Simulation summary

P42/n Nb3Si(100) on Fm-3m Pt(111) by r2SCAN+rVV10 => work of separation (WoS) 5.40 J/m2, shortest interfacial contact distance 2.37 Å, work function of Nb₃Si minus that of Pt -2.13 eV
Cu₃Sn(100) [Pmmn]/W₅Si₃(101) [I4/mcm] by r2SCAN+rVV10 => work of separation (WoS) 2.93 J/m2, shortest interfacial contact distance 2.41 Å, work function of Cu₃Sn minus that of W₅Si₃ -0.06 eV